Computed values

crystal	space group	method	electron affinity of an isolated layer [eV]	layer thickness between outermost atomic planes [Å]	monolayer strain on release from the crystal [%]	bulk interlayer spacing [Å]	shortest distance between atoms in adjacent layers [Å]
BTe	R-3m	r²SCAN+rVV10	3.03	3.72	0.0	7.50	4.31